First-principles data

- orthorhombic VRh₂Zn (Pmmm), (0 1 0) surface plane, outermost layer a half layer of Rh, subsurface Zn: r²SCAN work function φ 3.83 eV
- BaMoO4 (Pnma): r²SCAN calculated Eg 4.80 eV [experiment: BaMoO4 (scheelite, I41/a): optical gap 4.5 eV (powder, ball-milled 5 h at 500 rpm, crystallite size 24 nm, UV-Vis absorption)]
- cubic Cs₄TlPb₃F₁₂ (Im3̄m): r²SCAN total DOS at the Fermi energy calculated with SOC 0.16 per eV per atom
- Li3Mg4Cu (P4/mmm): r²SCAN main component Vzz of the EFG tensor at Cu 0.20 ×10²¹ V/m², EFG asymmetry parameter η at the Cu site 0.00, absolute value of eQV_zz/h at the copper nucleus 1.04 MHz, position of the highest-frequency peak in the copper NQR spectrum 0.521 MHz
- orthorhombic YAgHfS₄ (Imma): r²SCAN elastic stiffness C11 110 GPa, elastic stiffness C12 40.4 GPa, elastic stiffness C13 50.6 GPa, elastic stiffness C22 103 GPa, elastic stiffness C23 60.7 GPa, elastic stiffness C33 91.0 GPa
- orthorhombic SrIrO₄ (Pbcm): r²SCAN d ln μ/d ln V of the magnetic moment μ 0.74, B 130 GPa
- monoclinic MnFe₂(PO₄)₃ (Pm): HSE06 size of the largest magnetic moment inside any iron atomic sphere 4.03 μB, size of the largest magnetic moment inside any manganese atomic sphere 3.29 μB
- monoclinic RbBiCr₄O₁₄ (P2₁/c), bismuth-on-rubidium antisite defect: r2SCAN with HSE06 band edges (remark: further charges may be stable) E_ZPL (hole capture, initial charge +1) 2.21 eV, Franck–Condon relaxation energy on hole trapping by the +1 charge state 0.74 eV, mean phonon energy ħω for hole capture at q = +1 79 meV, classical nonradiative hole-trapping barrier (defect charge +1 before capture) 0.74 eV, free-to-bound emission peak (radiative hole capture, initial q = +1) 1.48 eV, luminescence band width at 300 K for capture of a hole by the defect with charge +1 0.60 eV